Calculated properties

Task: estimate the r²SCAN+rVV10 result for O4Ti2Tl in #71 (remark: the magnetic order is undecided).
Answer: magnetic moment 0.00 μB/formula unit

Q: What does r²SCAN give for MgO4SiZn in #74?
A: The net magnetic moment is 0.00 μB/formula unit.

Q: What does r²SCAN give for TaCo5 in C2/m (remark: another spin order may be lower)?
A: The total magnetic moment is 6.74 μB per formula unit.

Task: estimate the r²SCAN result for Ni2YZn7 in #191.
Answer: magnetic moment per formula unit 0.00 μB

Q: What does PW91 give for Mn2O4Y in #15 (remark: not the ground state)?
A: The total spin moment per formula unit is 9.00 μB.

Task: estimate the r²SCAN result for NbSe4Ti2 in #12.
Answer: total magnetic moment 0.00 μB per formula unit

Q: What does PBE+U give for Cu2Fe2Li4O7 in #15?
A: The magnetic moment is 0.00 μB per formula unit.

Q: What does PBEsol give for Br2Pd2S in #141?
A: The total magnetic moment is 0.00 μB per formula unit.

Task: estimate the r²SCAN result for Ba7F48Ir8Ni in #1 (remark: the magnetic order is undecided).
Answer: total magnetic moment 10.00 μB per formula unit

Task: estimate the PBEsol result for CaN2Si in #122.
Answer: net magnetic moment 0.00 μB/formula unit

Q: What does r²SCAN give for AlIn2N3 in #8?
A: The magnetic moment is 0.00 μB per formula unit.

Q: What does r²SCAN give for Ca2La in #12?
A: The net magnetic moment is 0.00 μB/formula unit.

Q: What does r²SCAN+U+rVV10 give for β-Br3Ti?
A: The magnetic moment is 0.00 μB per formula unit.

Q: What does PBEsol give for Ge16La16ReTi15 in #121?
A: The magnetic moment is 0.00 μB/formula unit.

Task: estimate the r²SCAN+rVV10 result for Li3NiCoMnO6 in C2 (remark: in its own antiferromagnetic order).
Answer: magnetic moment 0.00 μB/formula unit

Task: estimate the N12 result for STeV in #156 (remark: other calculations of this phase find no net moment).
Answer: magnetic moment per formula unit 1.00 μB

Task: estimate the HSEsol result for GeIn18S35Sb6 in #6.
Answer: magnetic moment 0.00 μB/formula unit

Q: What does r²SCAN+D3 give for LaGd3O4Br4 in Amm2?
A: The magnetic moment is 0.00 μB per formula unit.

Q: What does r²SCAN+U give for Ca3Co2Ge3O12 in #230?
A: The magnetic moment is 0.00 μB/formula unit.

Task: estimate the HSE06 result for MnN3Sr3 in #176 (remark: another spin order may be lower).
Answer: magnetic moment 2.00 μB/formula unit

Task: estimate the r²SCAN+rVV10 result for CrGaMoTe4 in #156 (remark: the magnetic order is undecided).
Answer: total spin moment 0.96 μB/formula unit

Q: What does r²SCAN give for CaNNd2S2 in #164 (remark: 4f moments left out)?
A: The magnetic moment is 0.00 μB/formula unit.

Q: What does r²SCAN give for CCr2Ga in #194?
A: The total magnetic moment is 0.00 μB per formula unit.

Q: What does r²SCAN+U give for schafarzikite-type NiO4Sb2?
A: The magnetic moment is 0.00 μB/formula unit.